Simulation summary

crystal, space group, method, average linear CTE at 300 K (r2SCAN) [×10⁻⁶ K⁻¹], average linear thermal expansion coefficient from 300 to 1000 K calculated with r2SCAN [×10⁻⁶ K⁻¹], r2SCAN Grüneisen parameter γ at 300 K, thermal pressure coefficient αK_T at 300 K calculated with r²SCAN [MPa/K]
L12 YAl3, -, "r2SCAN, quasi-harmonic to first order", 13.9, 14.9, 1.681, 3.33
ScAlCO, P63mc, "r2SCAN, quasi-harmonic to first order", 6.3, 8.0, 1.36, 3.43